First-principles data

TM predicts that Al₂B₆N₅P₃ [P3m1, No. 156] has a strong-absorption edge at α = 10 × 10⁴ cm⁻¹ of 3.405 eV, a reflectance (589 nm) of 23.25 %, an index of refraction n for 589 nm light of 2.862, a k at 589 nm of 0.032, an index of refraction n for 193 nm light of 3.046 and a k at 193 nm of 1.520.
rev-vdW-DF2 predicts that the nickel selenide Ni₂Se₃ [Cmcm, No. 63] (on the lattice of Pd2Se3) has a strong-absorption edge at α = 10 × 10⁴ cm⁻¹ of 0.763 eV, a reflectance (589 nm) of 47.77 %, an index of refraction n for 589 nm light of 3.163, a k at 589 nm of 2.625, an index of refraction n for 193 nm light of 1.546 and a k at 193 nm of 1.159.